DFT results

When SiZr2TiO8 in C2/m is calculated with MACE-MPA-0 (machine-learned potential), the cell volume V is 269.5 Å³ and the number of formula units Z is 2. When TlGaS2 in I222 is calculated with r2SCAN, the conventional cell volume is 386.3 Å³, the number of atoms in the cell is 16 and the volume per atom is 24.15 Å³. When RbGaBiH in P3m1 is calculated with r2SCAN+rVV10, the cell volume V (Z = 1) is 108.2 Å³. We ran PBEsol on HfNb6Mo5 in P4/mmm and found that its cell volume is 201.2 Å³, its number of formula units Z is 1 and its volume per atom is 16.77 Å³. We ran r2SCAN on Ba2YZrO6 in C2/m and found that its unit cell volume (Z = 2) is 317.9 Å³. We ran r2SCAN on Zn2Ga5Al2 in Ima2 and found that its unit cell volume (Z = 4) is 631.8 Å³ and its volume per atom is 17.55 Å³. When ferroelectric LiTaO3 in R3c is calculated with PBEsol, the unit cell volume (hexagonal axes) is 312.9 Å³, the number of formula units Z is 6 and the volume per atom is 10.43 Å³. When cubic BaCl2 is calculated with r2SCAN+rVV10, the cell volume is 387.4 Å³ and the number of atoms in the cell is 12. When NbCu2 in P6/mmm is calculated with HSE06, the cell volume V (Z = 1) is 40.86 Å³ and the volume per atom is 13.62 Å³. When ZnIn2CrF6 in I4/mmm is calculated with r2SCAN+U, the cell volume V is 294.6 Å³ and the number of atoms in the cell is 20. We ran r2SCAN+rVV10 on RbMn3AlO8 in R-3m and found that its unit cell volume (hexagonal axes, 39 atoms) is 560.8 Å³ and its volume per atom is 14.38 Å³. When Ta3Ru3Cu4 in P3m1 is calculated with r2SCAN, the cell volume V is 144.4 Å³ and the number of atoms in the cell is 10.